Computed values

When monoclinic Br8 Mg3 Tl2 (space group C2/m, monoclinic) is calculated with r²SCAN+rVV10, the formation enthalpy is -1.44 eV atom⁻¹.